DFT results

When C19H15N3 [P-1] is calculated with r2SCAN+rVV10, the effective mass of electrons at an angle of 26° to [1−11] is 39 m0 and the effective mass of electrons at an angle of 17° to [011] is 44 m0.
When Ca6Fe7V3O24 [I-43d, no. 220] is calculated with r2SCAN+U, the energy above the hull (EAH) is 0.0 meV per atom and the mass per unit volume is 4.01 g/cm³. In experiments on Ca3Fe2(Fe1.5V1.5)O12 (alloy, garnet, Ia-3d), the density is 4.005 g/cm³ (ceramic, X-ray density).
We ran r2SCAN+rVV10 on RbTlClF [P3m1] and found that its hole eff. mass (ab plane) is 5.6 m0 and its effective hole mass along the crystallographic c axis is 7.3 m0.
When PaHCl6 [P-1, no. 2] is calculated with r2SCAN+rVV10 shifted to the HSE06 gap, the refractive index at 589 nm in a direction 27° from the a axis is 1.78, the n at 589 nm along the indicatrix axis 26° from the crystallographic c axis is 1.90 and the real part of the refractive index at 589 nm with the electric field 51° off the b axis is 1.99.
We ran PBEsol on Ga2TeS5 [P1, no. 1] and found that its E_form is -0.37 eV/atom.
When BaCu2GeSe4 [P3121, no. 152] is calculated with r2SCAN+rVV10, the me* is 0.15 m0.
We ran r2SCAN + SOC on TlAlSe2 [I4/mcm, no. 140] (remark: The undoped crystal's own electrons and holes change the coefficient by 10 μV/K or more up to 10¹⁸ per cm³ at 600 K and up to 10¹⁹ at 900 K, and the second set's often at heavier doping and lower temperature too. Those values hang on the gap, and on giving electrons and holes the same relaxation time. r2SCAN usually makes a gap too narrow. HSE06 gives these bands a gap of 0.79 eV) and found that its intrinsic a-axis conductivity per unit relaxation time (σa/τ) at T = 600 K is 0.010 ×10¹⁸ per Ω m s, its intrinsic a-axis conductivity per unit relaxation time (σa/τ) at T = 900 K is 0.13 ×10¹⁸ per Ω m s, its intrinsic electrical conductivity in the c direction divided by the relaxation time at 600 K is 0.013 ×10¹⁸ per Ω m s and its intrinsic electrical conductivity in the c direction divided by the relaxation time at 900 K is 0.19 ×10¹⁸ per Ω m s.
We ran HSE06 on C4H4BaO6 [P212121, no. 19] and found that its computed minimum direct band gap is 6.42 eV and its computed band gap with SOC is 6.41 eV.
We ran r2SCAN with HSE06 band edges on Zr-site Al (AlZr) in Sr4Zr3TiO12 [P-1, no. 2] (site 1b, x/a = 0, y/b = 0, z/c = 0.5) (remark: further charges may be stable) and found that its (−/0) CTL above the VBM is 1.00 eV and its (−/0) CTL below the CBM is 3.24 eV.
When C15H14N4O4 [P-1] is calculated with r2SCAN+rVV10 shifted to the HSE06 gap, the real part of the refractive index at 589 nm with the electric field 46° off the b axis is 1.68, the refractive index at 589 nm in a direction 44° from the a axis is 2.00 and the real part of the refractive index at 589 nm with the electric field 44° off the b axis is 2.50.
When Gd3CuSnS7 [P63, no. 173] is calculated with r²SCAN, the magnetization is 0.31 T.
When CsKCuAs [P21/m] is calculated with r2SCAN+rVV10, the energy above the hull (EAH) is 0.0 meV per atom, the cohesive energy of the solid is 2.67 eV/atom and the mass per unit volume is 4.29 g/cm³.
We ran r2SCAN+U on Li2AcNpF8 [I-4] and found that its Np local moment is 3.50 Bohr magnetons.
We ran PET-OMat-S (machine-learned potential) on Bi2SbSe4 [Imma, no. 74] and found that its cell volume per atom is 30.2 A^3/atom.
We ran r²SCAN on BaOs2P2 [I4/mmm] and found that its average Bader volume of Ba is 25.8 Å3, its average Bader volume of Os is 18.7 Å3 and its average Bader volume of P is 18.8 Å3.
We ran r²SCAN on Mn4NiAuN2 [P-6m2, no. 187] and found that its fractional change in magnetic moment per fractional change in volume is 0.61 and its hydrostatic bulk modulus is 142 GPa.